Simulation summary

Within GGA-PBEsol, orthorhombic CuPtSn8 intermetallic (space group C222) is found to have a volume of the conventional unit cell of 468.2 Å³, a number of atoms in the cell of 20 and a volume per atom of 23.41 Å³.